Ti5Ru in P63/mmc by r2SCAN → average interband dielectric loss factor ε″ over the 800–2500 nm band 53